Compound; Symmetry; Functional; γ [mJ/(mol K²)]
cubic Mn3Pd; Pm-3m, cubic; PBEsol+DMFT; 71.44
trigonal ZrVS3Te; P3m1, trigonal; PBEsol+DMFT; 42.150